Calculated properties

formula & space group & system & functional & result \\
\hline
trigonal La2O2Se(0001) deposited on hexagonal InN(0001)A & - & - & r²SCAN+rVV10 with HSE06 band edges & barrier height for holes going from La2O2Se to InN 0.36 eV; barrier height for electrons going from InN to La2O2Se 2.94 eV \\
alpha-Al2O3 & R-3c & Mg on Al's site next to Mg on Al's site & r2SCAN & charge-state transition level (0/-) referenced to the VBM 0.29 eV; charge-state transition level (-/2-) referenced to the VBM 0.76 eV \\